N12 gives orthorhombic AuInSTe (#24) a volume of 28.0 Å³/atom. r²SCAN gives cubic V6NiPd (#200) a wavelength (dip in reflectance) of 390 nm and a reflectance (dip in reflectance) of 55 %. r²SCAN shifted to the HSE06 gap predicts that CsTl2YF6 (R-3) has an onset of direct absorption at 1 per μm of 5.88 eV, a calculated onset above band gap of 0.24 eV, an onset of direct absorption at 10 per μm of 6.00 eV, a direct absorption at 589 nm of 0.00 per μm and an efficiency of an ideal solar cell 0.5 μm thick by direct absorption of 0.0 %. r²SCAN predicts that tetragonal La5YMg4 (#123) has an energy of formation of -0.08 eV/atom. mBJ predicts that monoclinic Ga2Al4P5As (#8) (under biaxial strain of +1% in the (001) plane) has a hole mass (harmonic mean over directions) of 0.372 m_e. r²SCAN+rVV10 predicts that tetragonal RbTlCaI4 (#107) has a nearest neighbours (Ca–I) of 3.00 Å, a nearest neighbours (Tl–I) of 3.32 Å and a nearest neighbours (Rb–I) of 3.48 Å. HSE06 predicts that P(O) in glassy SnO2 (remark: this method failed its lab check; a learned potential made the glass; often metastable) has a standard deviation over sites of the transition level above valence band (+1/-1) of 0.15 eV. r²SCAN gives hexagonal Sc2S (#194) an energy of formation of -1.34 eV/atom. r²SCAN+rVV10 gives triclinic C28H36N2O4S2 (#2) an energy of formation of -0.20 eV/atom. r²SCAN+U gives monoclinic Na3TiCl6 (#14) a rms displacement at 298 K (Cl, a) of 0.158 Å, a rms displacement at 298 K (Cl, b) of 0.151 Å and a rms displacement at 298 K (Cl, c) of 0.162 Å. HSE06 predicts that cubic ZrRhNiZn (#216) has an energy of formation of -0.63 eV/atom. HSE06 + SOC predicts that electrons in CaGeO3 wollastonite (P-1) has a Seebeck coefficient at 300 K (doping 1e+18 per cm³) of -392 μV/K, a Seebeck coefficient at 300 K (doping 1e+19 per cm³) of -202 μV/K and a Seebeck coefficient at 300 K (doping 1e+20 per cm³) of -63 μV/K. HSE06 + SOC gives electron carriers in triclinic Ag9BS6 (#1) a Seebeck coefficient at 300 K (doping 1e+18 per cm³) of -280 μV/K, a Seebeck coefficient at 300 K (doping 1e+19 per cm³) of -114 μV/K and a Seebeck coefficient at 300 K (doping 1e+20 per cm³) of -30 μV/K. r²SCAN predicts that tetragonal CaPdCuGe2 (#119) has a volume of 18.1 Å³/atom. r²SCAN predicts that SrCaB5O9Cl·H2O (P1) (remark: signs depend on the cell's orientation) has a piezoelectric strain coefficient (d31) of -1.8 pC/N, a piezoelectric strain coefficient (d32) of -1.3 pC/N, a piezoelectric strain coefficient (d33) of 6.8 pC/N, a piezoelectric strain coefficient (d34) of -4.2 pC/N, a piezoelectric strain coefficient (d35) of 2.2 pC/N and a piezoelectric strain coefficient (d36) of -1.2 pC/N. r²SCAN gives tetragonal La2ThRe2N6 (#139) an electrons per atom (filled shells, Th 5f) of 0.7, a band centre from the Fermi level (filled shells, Th 5f) of -2.83 eV, an electrons per atom (filled shells, Re 5d) of 4.8, a band centre from the Fermi level (filled shells, Re 5d) of -4.15 eV, an electrons per atom (filled shells, N 2p) of 4.0 and a band centre from the Fermi level (filled shells, N 2p) of -4.13 eV. r²SCAN predicts that trigonal LaYNi2Si2 (#164) has an energy of formation of -0.77 eV/atom. PET-OMAD-S (machine-learned potential) predicts that La2AuAl6Ge4 (R-3m) has a lowest optical phonon at the zone centre (negative if imaginary) of 42.44 cm⁻¹. r²SCAN+rVV10 gives triclinic C20H14N2O8 (#2) an energy above hull of 295 meV/atom, a cohesive energy of 5.27 eV/atom and a density of 1.67 g/cm³. r²SCAN+rVV10 gives triclinic C26H32N4O8Zn (#2) a field gradient Vzz (Zn) of 10.6 ×10²¹ V/m², a field gradient's asymmetry (Zn) of 0.24, a quadrupole coupling size (Zn) of 31.4 MHz and a highest NQR line (Zn) of 9.32 MHz. r²SCAN+rVV10 shifted to the HSE06 gap gives monoclinic ordered Rb0.5K1.5PaSe3 (#12) a refractive index at long wavelengths of 2.12, an electronic permittivity of 4.48, a refractive index at 589 nm of 2.24, a birefringence at long wavelengths of 0.138, a birefringence at 589 nm of 0.195 and an onset of direct absorption at 1 per μm of 2.27 eV. r²SCAN gives monoclinic Ag2Ir3O8 (#12) a bulk modulus of 84 GPa. r²SCAN gives Cd(i)× in orthorhombic Na2CdBr4 (#65) (28-atom cell, chemical potentials of the pure elements) a defect formation energy of 1.49 eV. Boltzmann equation in r²SCAN predicts that Cu2ZnSiSe2S2 (P1) (temperature: 300) has a mean lattice thermal conductivity at 300 K by the Boltzmann equation in r2SCAN of 5.02 W/(m K), a lattice thermal conductivity in its worst direction at 300 K by the Boltzmann equation in r2SCAN of 4.74 W/(m K), a ratio of the best direction's lattice thermal conductivity to the worst's at 300 K by the Boltzmann equation in r2SCAN of 1.11, a mean width of the phonons, as a share of their frequency, at 300 K by the Boltzmann equation in r2SCAN of 2.58 % and a share of the lattice thermal conductivity that is tunnelling between modes at 300 K by the Boltzmann equation in r2SCAN of 1.94 %.